Calculated properties

r2SCAN gives intermetallic Y5Mg4Au in P4/mmm an E_above_hull of 22 meV/atom, a cohesive energy of the solid of 3.36 eV/atom, an electronic density of states at the Fermi level N(E_F) of 0.78 per eV per atom, a bare electronic specific heat coefficient γ of 18.3 mJ/(mol K²), a crystal density of 4.61 g/cm3 and a formation energy with SOC of -0.280 eV/atom.
r2SCAN predicts that Ni3VSeS3 in R3m has an E_above_hull of 12 meV/atom, a cohesive energy of the solid of 4.42 eV/atom, an electronic density of states at the Fermi level N(E_F) of 0.32 per eV per atom, a bare electronic specific heat coefficient γ of 6.00 mJ/(mol K²) and a crystal density of 4.52 g/cm3.
r2SCAN gives intermetallic MgTl2Pb in P4/nmm an E_above_hull of 28 meV/atom, a cohesive energy of the solid of 2.22 eV/atom, an electronic density of states at the Fermi level N(E_F) of 0.27 per eV per atom, a bare electronic specific heat coefficient γ of 2.52 mJ/(mol K²), a crystal density of 9.43 g/cm3 and a formation energy with SOC of -0.045 eV/atom.
r2SCAN gives Ca3GaSn12 in P4/mmm an E_above_hull of 120 meV/atom, a cohesive energy of the solid of 3.21 eV/atom, an electronic density of states at the Fermi level N(E_F) of 0.38 per eV per atom, a bare electronic specific heat coefficient γ of 14.4 mJ/(mol K²), a crystal density of 6.36 g/cm3 and a formation energy with SOC of -0.195 eV/atom.
PBEsol+DMFT gives BaYPdNiO5 in P4mm (at 7.5 GPa) a Sommerfeld coefficient of 14.913 mJ/(mol K²).
r2SCAN predicts that PbYCuS3 in Pnma has a C_v(50 K) of 51.0 J/(mol K), a C_v(100 K) of 95.4 J/(mol K), a C_v(200 K) of 130.8 J/(mol K), a C_v(298 K) of 140.4 J/(mol K), a C_v(600 K) of 147.0 J/(mol K) and a C_v(1000 K) of 148.8 J/(mol K).
r2SCAN gives magnesium zinc sulfide (MgZn2S3) in Imm2 a phonon entropy at 50 K of 15.6 J/(mol K), a phonon entropy at 100 K of 50.4 J/(mol K), a phonon entropy at 200 K of 117.0 J/(mol K), a phonon entropy at 298 K of 168.0 J/(mol K), a phonon entropy at 600 K of 265.8 J/(mol K) and a phonon entropy at 1000 K of 341.4 J/(mol K).
r2SCAN gives Mn5Si3-type Zr5Si3 a C_v(50 K) of 34.4 J/(mol K), a C_v(100 K) of 101.6 J/(mol K), a C_v(200 K) of 161.6 J/(mol K), a C_v(298 K) of 180.8 J/(mol K), a C_v(600 K) of 194.4 J/(mol K) and a C_v(1000 K) of 197.6 J/(mol K).
r2SCAN gives lanthanum copper gallium silicide (LaCuGa2Si) in Imm2 an E_above_hull of 51 meV/atom, a cohesive energy of the solid of 4.18 eV/atom, an electronic density of states at the Fermi level N(E_F) of 0.25 per eV per atom, a bare electronic specific heat coefficient γ of 2.90 mJ/(mol K²) and a crystal density of 6.63 g/cm3.
r2SCAN gives Pd5SiSb in P4/mmm an E_above_hull of 3 meV/atom, a cohesive energy of the solid of 4.50 eV/atom, an electronic density of states at the Fermi level N(E_F) of 0.35 per eV per atom, a bare electronic specific heat coefficient γ of 5.81 mJ/(mol K²), a crystal density of 10.25 g/cm3 and a formation energy with SOC of -0.537 eV/atom.
r2SCAN+U gives double perovskite NiMnIn2O6 a C_v(50 K) of 26 J/(mol K), a C_v(100 K) of 74 J/(mol K), a C_v(200 K) of 150 J/(mol K), a C_v(298 K) of 191 J/(mol K), a C_v(600 K) of 232 J/(mol K) and a C_v(1000 K) of 243 J/(mol K).
r2SCAN+rVV10, harmonic predicts that lanthanum zinc telluride (La4ZnTe3) in Cmmm has a highest frequency in the r²SCAN phonon dispersion of 159 cm-1, a r2SCAN phonon entropy S_ph(298 K) of 355.2 J/(mol K), a frequency of the most unstable phonon mode from r2SCAN (negative, or 0 if all modes are stable) of 0 cm-1, a 1D u_rms(Zn) at 0 K (r2SCAN+rVV10) of 0.0506 Å, a centroid of the Zn-projected phonon DOS calculated with r2SCAN of 111 cm-1 and a mean force constant of Zn (r2SCAN) of 50 N/m.
PBEsol+DMFT gives tungsten molybdenum oxide (WMo2O8) in P-3m1 (-1.5% biaxial strain in the (0001) plane) a Sommerfeld coefficient of 7.21 mJ/(mol K²).
r2SCAN predicts that intermetallic ScHfRuCu in P4mm has an E_above_hull of 74 meV/atom, a cohesive energy of the solid of 5.64 eV/atom, an electronic density of states at the Fermi level N(E_F) of 0.55 per eV per atom, a bare electronic specific heat coefficient γ of 5.20 mJ/(mol K²), a crystal density of 9.56 g/cm3 and a formation energy with SOC of -0.496 eV/atom.
r2SCAN gives intermetallic Ba2Ag3ZnGa4 in P-4m2 an E_above_hull of 63 meV/atom, a cohesive energy of the solid of 2.86 eV/atom, an electronic density of states at the Fermi level N(E_F) of 0.58 per eV per atom, a bare electronic specific heat coefficient γ of 13.6 mJ/(mol K²) and a crystal density of 6.76 g/cm3.
r2SCAN gives intermetallic SrTiPt2Al in I-4m2 an E_above_hull of 29 meV/atom, a cohesive energy of the solid of 5.24 eV/atom, an electronic density of states at the Fermi level N(E_F) of 1.00 per eV per atom, a bare electronic specific heat coefficient γ of 11.80 mJ/(mol K²), a crystal density of 9.07 g/cm3 and a formation energy with SOC of -0.952 eV/atom.